compound; space group; theory; result
KLuGe2O6; C2/c; DFT (r2SCAN); "unsigned quadrupole coupling constant (QCC) of Lu 1066 MHz; highest Lu NQR frequency 226 MHz; principal component of the electric field gradient at the germanium site -8.93 ×10²¹ V/m²; η of the EFG at Ge 0.15; unsigned quadrupole coupling constant (QCC) of Ge 42.3 MHz; highest Ge NQR frequency 7.04 MHz"
KLiAgCl3; P21/m; r2SCAN+rVV10; "unsigned quadrupole coupling constant (QCC) of Li 0.036 MHz; highest Li NQR frequency 0.018 MHz; principal component of the electric field gradient at the silver site 3.79 ×10²¹ V/m²; η of the EFG at Ag 0.18"